DFT results

Crystal	Space group	Theory	Temperature derivative of thermal pressure in the a direction at 300 K [MPa/K]	Thermal pressure coefficient along the b axis at 300 K [MPa/K]	Temperature derivative of thermal pressure in the c direction at 300 K [MPa/K]
Ge3 Y5	#193	DFT-r2SCAN	2.3	2.3	2.2